| Compound | Space group | Theory | Result |
|---|---|---|---|
| Pd<sub>2</sub>TiIn | P4/mmm | r²SCAN | shear modulus 42.4 GPa; elastic modulus 116 GPa; Poisson's ratio ν 0.36; density 9.34 g cm⁻³; bulk modulus (K) 141 GPa; elastic anisotropy (universal index) 1.2 |
| Ca<sub>2</sub>ZnIn<sub>5</sub> | I4/mmm | r²SCAN | optical absorption per unit volume of a small spherical particle in water between 400 and 700 nm 9.6 μm²/μm³; optical absorption per unit volume of a small spherical particle in water between 700 and 1350 nm 1.8 μm²/μm³ |